Calculated properties

Q: What does r2SCAN+U give for Cd2CoO4 [#14]?
A: The formation energy relative to the convex hull is 71 meV/atom and the density ρ is 7.35 g/cm^3.

Q: What does DFT (r2SCAN) give for LaCuHf2N4 [Cmcm]?
A: The formation energy relative to the convex hull is 38 meV/atom, the cohesive energy of the solid is 6.48 eV atom⁻¹, the density ρ is 10.08 g/cm^3 and the SOC-corrected formation energy is -1.509 eV atom⁻¹.

Task: estimate the DFT (r2SCAN) result for Li3Ba2NbN4 [#15].
Answer: formation energy relative to the convex hull 4 meV/atom, cohesive energy of the solid 4.43 eV atom⁻¹ and density ρ 4.79 g/cm^3

Task: estimate the r2SCAN+U result for CoAuO2 [#194].
Answer: formation energy relative to the convex hull 0.0 meV/atom, density ρ 10.88 g/cm^3 and SOC-corrected formation energy -0.866 eV atom⁻¹

Task: estimate the r2SCAN+rVV10 result for C3H5AgOS2 [#14].
Answer: formation energy relative to the convex hull 168 meV/atom, cohesive energy of the solid 4.12 eV atom⁻¹ and density ρ 2.70 g/cm^3

Q: What does r2SCAN+rVV10 give for CsCu2Cl3 [Cmcm]?
A: The formation energy relative to the convex hull is 32 meV/atom, the cohesive energy of the solid is 3.37 eV atom⁻¹ and the density ρ is 4.11 g/cm^3.

Q: What does DFT (r2SCAN) give for Y2MgGeO6 [#148]?
A: The formation energy relative to the convex hull is 52 meV/atom, the cohesive energy of the solid is 6.18 eV atom⁻¹ and the density ρ is 5.63 g/cm^3.

Experimentally, CoPtF6 (R-3) has a density of 6.09 g/cm³ (LiSbF6 type, powder).
Q: What does r2SCAN+U give for CoPtF6 [#148]?
A: The formation energy relative to the convex hull is 0.0 meV/atom, the density ρ is 6.19 g/cm^3 and the SOC-corrected formation energy is -1.904 eV atom⁻¹.

Q: What does r2SCAN+rVV10 give for Rb5AsS4Cl2 [#38]?
A: The formation energy relative to the convex hull is 67 meV/atom, the cohesive energy of the solid is 3.25 eV atom⁻¹ and the density ρ is 2.86 g/cm^3.

Q: What does r2SCAN+U give for BaDy2CoO5 [#62] (remark: 4f levels left out)?
A: The formation energy relative to the convex hull is 0.0 meV/atom, the density ρ is 8.06 g/cm^3 and the total moment (4f moments not included) is 0.00 μB per formula unit.

Q: What does r2SCAN+U give for Na2Cu3Ge4O12 [#2]?
A: The formation energy relative to the convex hull is 20 meV/atom and the density ρ is 4.67 g/cm^3.

Task: estimate the DFT (r2SCAN) result for Rb2TlSbF6 [#146].
Answer: formation energy relative to the convex hull 62 meV/atom, cohesive energy of the solid 3.72 eV atom⁻¹, density ρ 4.93 g/cm^3 and SOC-corrected formation energy -2.555 eV atom⁻¹

Q: What does r2SCAN+rVV10 give for C6H4Br2O2S [Cc]?
A: The formation energy relative to the convex hull is 357 meV/atom, the cohesive energy of the solid is 4.60 eV atom⁻¹ and the density ρ is 2.50 g/cm^3.

Task: estimate the r2SCAN+U result for KMnHP3O10 [#15].
Answer: formation energy relative to the convex hull 0.0 meV/atom and density ρ 2.66 g/cm^3

Q: What does r2SCAN+rVV10 give for C13H13NOSe [#2]?
A: The formation energy relative to the convex hull is 172 meV/atom, the cohesive energy of the solid is 4.94 eV atom⁻¹ and the density ρ is 1.66 g/cm^3.

Task: estimate the r2SCAN+U+rVV10 result for TlCaCo2Br8 [P-1].
Answer: formation energy relative to the convex hull 117 meV/atom, density ρ 4.51 g/cm^3 and SOC-corrected formation energy -0.961 eV atom⁻¹